Computed values

stannite CuZn2InS4 in I-42m, Li on Zn's site by r2SCAN with HSE06 band edges (remark: further charges may be stable) => unpaired-electron count n_unp at a net charge of 0 1, unpaired-electron count n_unp at a net charge of -1 0.00
HfGeO4 in I41/a, Al on Hf's site by r2SCAN with HSE06 band edges => unpaired-electron count n_unp at a net charge of +3 0.00, unpaired-electron count n_unp at a net charge of +2 1, unpaired-electron count n_unp at a net charge of +1 0.00, unpaired-electron count n_unp at a net charge of 0 1, unpaired-electron count n_unp at a net charge of -1 0.00
BaF6Hf in Cmme, no. 67, F-site vacancy, 16o site at (0.19, 0.13, 0.75) by r2SCAN with HSE06 band edges (remark: further charges may be stable) => unpaired-electron count n_unp at a net charge of +1 0.00, unpaired-electron count n_unp at a net charge of 0 1, unpaired-electron count n_unp at a net charge of -1 0.00
NO3PSr2 in Pnma, no. 62, native N interstitial by r2SCAN with HSE06 band edges => unpaired-electron count n_unp at a net charge of +2 1, unpaired-electron count n_unp at a net charge of 0 1, unpaired-electron count n_unp at a net charge of -1 0.00, unpaired-electron count n_unp at a net charge of -3 0.00
Ba2O6TiZr in Fm-3m, no. 225, O-site vacancy by r2SCAN with HSE06 band edges => unpaired-electron count n_unp at a net charge of +2 0.00, unpaired-electron count n_unp at a net charge of +1 1
Mg2N2Sr in P-3m1, no. 164, N-site C by r2SCAN with HSE06 band edges => unpaired-electron count n_unp at a net charge of +3 0.00, unpaired-electron count n_unp at a net charge of +2 1, unpaired-electron count n_unp at a net charge of +1 2, unpaired-electron count n_unp at a net charge of 0 1, unpaired-electron count n_unp at a net charge of -1 0.00
cubic AgIn5S8, In-site Mn, 16e Wyckoff site, (x, y, z) = (0.63, 0.63, 0.63) by r2SCAN with HSE06 band edges => unpaired-electron count n_unp at a net charge of +1 3, unpaired-electron count n_unp at a net charge of 0 4
Ag2W2O7 in P-1, Ta on W's site, site 2i at 0.23 0.79 0.05 by r2SCAN with HSE06 band edges (remark: further charges may be stable) => unpaired-electron count n_unp at a net charge of 0 1, unpaired-electron count n_unp at a net charge of -1 0.00
delafossite CuGaO2 in R-3m, Ga on Cu's site by r2SCAN with HSE06 band edges (remark: further charges may be stable) => unpaired-electron count n_unp at a net charge of +2 0.00, unpaired-electron count n_unp at a net charge of +1 1, unpaired-electron count n_unp at a net charge of 0 0.00
Ca5Ga2As6 in Pbam, Ge on As's site, site 4h at 0.02 0.41 0.5 by r2SCAN with HSE06 band edges (remark: further charges may be stable) => unpaired-electron count n_unp at a net charge of 0 1, unpaired-electron count n_unp at a net charge of -1 0.00
BaMoO4 in P21/m, no. 11, O-site vacancy, 2e Wyckoff site, (x, y, z) = (0.8, 0.25, 0.79) by r2SCAN with HSE06 band edges (remark: further charges may be stable) => unpaired-electron count n_unp at a net charge of +2 0.00, unpaired-electron count n_unp at a net charge of +1 1, unpaired-electron count n_unp at a net charge of 0 0.00
AgAlSe4Si in I-4, no. 82, Se-site F by r2SCAN+rVV10 with HSE06 band edges => unpaired-electron count n_unp at a net charge of +1 0.00, unpaired-electron count n_unp at a net charge of 0 1, unpaired-electron count n_unp at a net charge of -1 0.00
BiMgSbSr2 in Cmc21, no. 36, Bi-site vacancy by r2SCAN+rVV10 with HSE06 band edges => unpaired-electron count n_unp at a net charge of +2 1, unpaired-electron count n_unp at a net charge of +1 0.00, unpaired-electron count n_unp at a net charge of 0 1
SrMg3SiN4 in I41/a, Al on Si's site by r2SCAN with HSE06 band edges (remark: further charges may be stable) => unpaired-electron count n_unp at a net charge of 0 1, unpaired-electron count n_unp at a net charge of -1 0.00
Zn2As2O7 in C2/c, As vacancy, site 8f at 0.1 0.0 0.31 by r2SCAN with HSE06 band edges => unpaired-electron count n_unp at a net charge of -4 1
AlCu2InS4 in I-42m, no. 121, Cu-on-In antisite by r2SCAN with HSE06 band edges => unpaired-electron count n_unp at a net charge of 0 2, unpaired-electron count n_unp at a net charge of -1 1, unpaired-electron count n_unp at a net charge of -2 0.00